Ni16TlGe15 [Pm, monoclinic] | r2SCAN | volume of the conventional unit cell: 434.2 Å³ | number of formula units Z: 1
HfSiS [P4/nmm, tetragonal] | LDA | conventional cell volume: 94.76 Å³ | number of formula units Z: 2 | volume per atom: 15.79 Å³
L21 ZrNi2Sn | LAK | cell volume V: 257.3 Å³ | number of atoms in the cell: 16
Cd3Hg3S2Se4 [P3m1] | SevenNet-0 (machine-learned potential) | cell volume V (Z = 1): 349.7 Å³
InGaAlAs3 [P3m1, trigonal] | PBEsol | unit cell volume (Z = 1): 147.3 Å³
NaGaGeS4 [I-4] | SCAN | unit cell volume (14 atoms): 335.2 Å³
AlTe [Fm-3m] | r2SCAN | cell volume: 199.3 Å³ | number of formula units Z: 4
B17N15 [R3m, rhombohedral] | HSE06 | volume of the unit cell (hexagonal axes): 1072 Å³ | number of formula units Z: 3 | volume per atom: 11.17 Å³
V7Ge [Pm-3, cubic] | BEEF-vdW | volume of the conventional unit cell: 108.3 Å³ | number of formula units Z: 1
Nb3Os [P4/mmm, tetragonal] | r2SCAN | conventional cell volume (4 atoms): 67.05 Å³ | volume per atom: 16.76 Å³
Ga6AlP2As5 [R3m, rhombohedral] | r2SCAN | conventional cell volume (hexagonal axes): 925.2 Å³ | number of atoms in the cell: 42
Se2Br [C2/m] | rVV10 | cell volume: 338.8 Å³ | number of atoms in the cell: 12
La2RuAlO6 [I4/m, tetragonal] | PBEsol | volume of the unit cell (Z = 2): 228.7 Å³ | volume per atom: 11.44 Å³
CsRb2BiF6 [R3, rhombohedral] | LDA | unit cell volume (hexagonal axes): 658.6 Å³ | number of atoms in the cell: 30
Fe2Co3Pd3 [Pmmm, orthorhombic] | PBE | conventional cell volume (8 atoms): 103.8 Å³ | volume per atom: 12.97 Å³
CdHg6SeTe4S2 [Cm, monoclinic] | r2SCAN | cell volume V (Z = 2): 884.7 Å³ | volume per atom: 31.60 Å³